Simulation summary

Compound  Symmetry  Functional  Convex hull distance ΔE_hull [meV atom⁻¹]  Cohesive energy E_c [eV atom⁻¹]  Total density of states (TDOS) at E_F [per eV per atom]  Bare electronic specific heat coefficient γ [mJ/(mol K²)]  Calculated density [g/cm3]  Formation energy E_f calculated with spin–orbit coupling (SOC) [eV atom⁻¹]  experiment
cubic HfRh₃  #221  DFT-r2SCAN  0.0  6.45  0.80  7.56  13.47  -0.779  Sommerfeld coefficient 10.16 mJ/(mol K²) (annealed 3 h at 1700 C, low-temperature specific heat)
V4MoIr5  P4/mmm  DFT-r2SCAN  46  6.50  0.76  17.9  15.01  -0.508  -
rhombohedral LaSc₂Ir₉  #166  DFT-r2SCAN  66  6.92  1.12  31.6  15.8  -0.599  -
orthorhombic BaEuZnTe₃  #63  r2SCAN+rVV10  31  3.81  0.08  1.14  6.00  -1.501  -